Simulation summary

Compound	Symmetry	Functional	Remark	Magnetic moment [μB per formula unit]
scheelite-type CrSrO4	-	r²SCAN	-	0.00
Tl2LiMnH6 (thallium lithium manganese hydride)	P-3m1	r²SCAN+SOC	another spin order may be lower	2.01
NaRu(PO4)2	R-3	r²SCAN	-	0.00
LiSrWF8 (lithium strontium tungsten fluoride)	I-4	r²SCAN+U	the magnetic order is undecided	1.00
AlCdAuLi3As3	C2221	HSE	-	0.00
MnTe2	Pa-3	GGA-PBE	other calculations of this phase find no net moment	3.21
beta-K2Te2	P63/mmc	r²SCAN+rVV10	-	0.00
LuFe2O4	R-3m	GGA-PBE	in its own antiferromagnetic order	0.00
Fe-Co-Pt-Ni compound Fe5Co3PtNi	P4mm	DFT-LDA	another spin order may be lower	19.25
RbNbO3 (rubidium niobium oxide)	R3m	HSE	-	0.00
ThSe2 (thorium selenide)	Pnma	rev-vdW-DF2	-	0.00
GdIn13Se21 (gadolinium indium selenide)	P3	r²SCAN+rVV10	the magnetic order is undecided	7.0
Nb-Mo-Re compound Nb5Mo2Re	P4/mmm	GGA-PBE	-	0.00
Nd2Sb (neodymium antimonide)	I4/mmm	GGA-PBE	4f moments left out	0.00
Cs2O (cesium oxide)	Fm-3m	r²SCAN	-	0.00
Lu3HgN (lutetium mercury nitride)	Pm-3m	r²SCAN	-	0.00
SiPS2	P2/m	r²SCAN+rVV10	-	0.00
Mg2PdGa	F-43m	r²SCAN	-	0.00
ScTi4P5	P-3m1	r²SCAN+rVV10	-	0.00
MgMo2S7 (magnesium molybdenum sulfide)	P-421m	r²SCAN+rVV10	-	0.00
CaFe5O7	P21/m	r²SCAN+U	-	0.00
Li9Mn10O20 (lithium manganese oxide)	P-1	r²SCAN+U	-	0.00
Cs2AgCaCl6 (cesium silver calcium chloride)	P4/mmm	r²SCAN+rVV10	-	0.00
Zn3Ag2SiAs4	I41/a	r²SCAN+rVV10	-	0.00